Simulation summary

* KAg2PO4 (I-42m): DFT (PBEsol) volume 14.1 Å³/atom
* Zr2Co3Ni (R-3m): optB88-vdW density of states within about 0.2 eV of the Fermi level 1.237 states/eV per atom
* ordered Na$_{0.5}$Li$_{0.5}$O (Cmme): AFQMC on cohesion (with the RPA's size correction) cohesive energy by AFQMC 3.37 eV per atom, share of the cohesive energy that comes from correlation 49 %
* barium zinc pyrophosphate (BaZnP$_{2}$O$_{7}$) (P$\bar{1}$), $\mathrm{Sb_{Zn}}$, 1 in 4: DD-RSH-CAM calculated widest gap near the Fermi level 4.145 eV, calculated gap between filled and empty levels 4.145 eV, net spin moment of the cell 1 μB, largest spin moment on one atom 0.242 μB
* Al$_{2}$B$_{2}$P$_{3}$As (P3m1), +4.5% shear strain between [0001] and [11-20]: HSE06 hybrid DFT calculated band gap 0.64 eV
* Na$_{6}$GeI$_{8}$ (Fm$\bar{3}$m): r2SCAN+rVV10 distance to the next valence band 0.58 eV
* GeSb4S7 (P21/m), holes: HSE06 with spin–orbit coupling Seebeck coefficient at 900 K (doping 1e+18 per cm³) 691 μV/K, Seebeck coefficient at 900 K (doping 1e+19 per cm³) 494 μV/K, Seebeck coefficient at 900 K (doping 1e+20 per cm³) 299 μV/K, Seebeck coefficient at 900 K (doping 1e+21 per cm³) 128 μV/K
* CdZrBr$_{6}$ (P$\bar{3}$1c): r2SCAN with spin–orbit coupling r2SCAN gap with the coupling 2.80 eV
* Mg$_{2}$TiCo$_{5}$B$_{2}$ (P4/mbm): r2SCAN meta-GGA calculated band gap 0.00 eV
* (101) Ba$_{3}$Ti$_{2}$S$_{7}$ surface (I4/mmm), outermost layer half a layer of S, subsurface TiS, S and Ba, from the bulk band edges: r2SCAN meta-GGA surface ionization energy 5.37 eV
* CoUI6 (P-1): r2SCAN+U+rVV10 magnetic moment 0.00 μB/atom
* CsLiCd3O4 (Cm): r2SCAN meta-GGA hole mass (at 12° from the normal to the bc plane) 2.3 m_e, hole mass (along b) 2.6 m_e, hole mass (at 12° from c) 4.1 m_e